{"compound": "Rb2NaInF6", "space_group": "I4/m, no. 87", "method": "PET-MAD-S 1.6 (machine-learned potential)", "remark": "doubtful", "frequency of the lowest Γ-point optical mode (negative values denote imaginary frequencies) [1/cm]": 27.80}
{"compound": "Cu4Ni2Sn3Sb3", "space_group": "R32, no. 155", "system": "(11-20) biaxial strain, ε = +2%", "method": "PET-OMat-S (machine-learned potential)", "frequency of the lowest Γ-point optical mode (negative values denote imaginary frequencies) [1/cm]": 64.03}
{"compound": "YMo2B6", "space_group": "P6/mmm, no. 191", "method": "MACE-MPA-0 (machine-learned potential)", "frequency of the lowest Γ-point optical mode (negative values denote imaginary frequencies) [1/cm]": 60.50}
{"compound": "Ta3Cr", "space_group": "P4/mmm, no. 123", "system": "(100) biaxial strain, ε = -1%", "method": "PBEsol", "frequency of the lowest Γ-point optical mode (negative values denote imaginary frequencies) [1/cm]": 95.48}